Calculated properties

Within PBE, orthorhombic YSc2In2N5 (space group Immm, No. 71) (+1.6% biaxial strain parallel to (001)) is found to have a lowest optical phonon at the zone centre (negative if imaginary) of 88.80 cm⁻¹.
Within PBEsol, trigonal Ti2HfCN2 (space group P3m1, No. 156) is found to have a lowest optical phonon at the zone centre (negative if imaginary) of 143.7 cm⁻¹, a resistivity from phonons at 300 K (in the basal plane) of 20.81 μΩ cm, a resistivity from phonons at 300 K (along c) of 20.65 μΩ cm, an electron-phonon coupling constant λ of 0.621 and an electrons' mean free path at 300 K of 4.725 nm.
Within EAM (force field), WMoCuAl5 (space group P4/mmm) is found to have a lowest optical phonon at the zone centre (negative if imaginary) of 78.60 cm⁻¹.
Within PBEsol, tetragonal RbKCuBr4 (space group I-4m2, No. 119) is found to have a lowest optical phonon at the zone centre (negative if imaginary) of -39.27 cm⁻¹.
tetragonal HfZrTi2N4 (space group I-4m2, No. 119) was studied in PBEsol, where its lowest optical phonon at the zone centre (negative if imaginary) equals 148.6 cm⁻¹, its resistivity from phonons at 300 K (in the basal plane) equals 20.25 μΩ cm, its resistivity from phonons at 300 K (along c) equals 21.82 μΩ cm, its electron-phonon coupling constant λ equals 0.832 and its electrons' mean free path at 300 K equals 3.457 nm.
rutile ZnF2 (space group P42/mnm) (+2% biaxial strain in the (001) plane) was studied in PBEsol, where its lowest optical phonon at the zone centre (negative if imaginary) equals 70.55 cm⁻¹, its mean lattice thermal conductivity at 300 K equals 6.842 W/(m K), its lattice thermal conductivity across the c axis at 300 K equals 5.763 W/(m K), its lattice thermal conductivity along the c axis at 300 K equals 9.001 W/(m K) and its mean lattice thermal conductivity at 300 K with a single isotope of each element equals 6.907 W/(m K).
alpha-magnesium metal was studied in CHGNet 0.3.0 (machine-learned potential), where its lowest optical phonon at the zone centre (negative if imaginary) equals 85.67 cm⁻¹.
Within PBE, 3C-SiC (space group F-43m) (+3% biaxial strain in the (001) plane) is found to have a lowest optical phonon at the zone centre (negative if imaginary) of 738.8 cm⁻¹.
VAlNAs (space group P3m1) was studied in PBEsol, where its lowest optical phonon at the zone centre (negative if imaginary) equals 99.22 cm⁻¹.
tetragonal AgSn (space group I41/amd, No. 141) was studied in LDA, where its lowest optical phonon at the zone centre (negative if imaginary) equals 59.76 cm⁻¹.
Within r2SCAN, trigonal AgAl (space group P-3m1, No. 164) is found to have a lowest optical phonon at the zone centre (negative if imaginary) of 54.97 cm⁻¹, a resistivity from phonons at 300 K (in the basal plane) of 7.777 μΩ cm, a resistivity from phonons at 300 K (along c) of 9.896 μΩ cm, an electron-phonon coupling constant λ of 0.337 and an electrons' mean free path at 300 K of 19.54 nm.
rhombohedral ordered Ga0.5Al0.5Sb (space group R3m, No. 160) (ε_[0001] = -0.75%, uniaxial) was studied in PBEsol, where its lowest optical phonon at the zone centre (negative if imaginary) equals 42.81 cm⁻¹.
tetragonal TiRhAl2 (space group P4/mmm, No. 123) was studied in PBEsol, where its lowest optical phonon at the zone centre (negative if imaginary) equals 146.8 cm⁻¹, its resistivity from phonons at 300 K (in the basal plane) equals 20.91 μΩ cm, its resistivity from phonons at 300 K (along c) equals 34.56 μΩ cm, its electron-phonon coupling constant λ equals 0.493 and its electrons' mean free path at 300 K equals 5.402 nm.
Within PBEsol, hexagonal Nb2MoCN2 (space group P-6m2, No. 187) is found to have a lowest optical phonon at the zone centre (negative if imaginary) of 162.8 cm⁻¹, a resistivity from phonons at 300 K (in the basal plane) of 22.41 μΩ cm, an electron-phonon coupling constant λ of 0.263 and an electrons' mean free path at 300 K of 7.307 nm.
CsCl-type ZrRu (+1.5% biaxial strain parallel to (001)) was studied in r2SCAN, where its lowest optical phonon at the zone centre (negative if imaginary) equals 177.8 cm⁻¹.
CrB-type CaSi (space group Cmcm) was studied in r2SCAN, where its lowest optical phonon at the zone centre (negative if imaginary) equals 150.3 cm⁻¹, its electron-phonon coupling constant λ equals 0.245 and its electrons' mean free path at 300 K equals 9.456 nm.
Within PBEsol, antifluorite lithium sulphide (6 GPa) is found to have a lowest optical phonon at the zone centre (negative if imaginary) of 406.4 cm⁻¹, a mean lattice thermal conductivity at 300 K of 27.20 W/(m K) and a mean lattice thermal conductivity at 300 K with a single isotope of each element of 28.67 W/(m K).
hexagonal HfMoN2 (space group P-6m2, No. 187) (fixed HfNbN2 cell) was studied in PBEsol, where its lowest optical phonon at the zone centre (negative if imaginary) equals 67.87 cm⁻¹.
Within PBE, hcp yttrium is found to have a lowest optical phonon at the zone centre (negative if imaginary) of 87.55 cm⁻¹.
Within r2SCAN, Ta3NbC4 (space group Cmmm) is found to have a lowest optical phonon at the zone centre (negative if imaginary) of 73.69 cm⁻¹.
iron pyrite (FeS2) was studied in PBEsol, where its lowest optical phonon at the zone centre (negative if imaginary) equals 221.9 cm⁻¹, its mean lattice thermal conductivity at 300 K equals 51.00 W/(m K) and its mean lattice thermal conductivity at 300 K with a single isotope of each element equals 55.30 W/(m K). Experiment gives it a thermal conductivity of 37.9 W/(m K) (pyrite, 273 K).
CaF2-type nickel disilicide (4 GPa) was studied in PET-OMAD-S (machine-learned potential), where its lowest optical phonon at the zone centre (negative if imaginary) equals 331.0 cm⁻¹.
hexagonal Hf2RuC (space group P63/mmc, No. 194) was studied in MACE-MPA-0 (machine-learned potential), where its lowest optical phonon at the zone centre (negative if imaginary) equals 35.21 cm⁻¹.
Within revPBE, γ-TiAl (space group P4/mmm) (-1.5% biaxial strain in the (001) plane) is found to have a lowest optical phonon at the zone centre (negative if imaginary) of 258.9 cm⁻¹.